DFT results

| compound | symmetry | theory | result |
|---|---|---|---|
| SrNi3Rh4O12 | Im-3 | r2SCAN+U | spectral reflectance R(λ) at 450 nm 30 %; spectral reflectance R(λ) at 550 nm 31 %; spectral reflectance R(λ) at 633 nm 30 %; spectral reflectance R(λ) at 650 nm 30 % |
| CsMgZnCl5 | C2/c | r2SCAN+rVV10 | electron effective mass 0.44 m_e |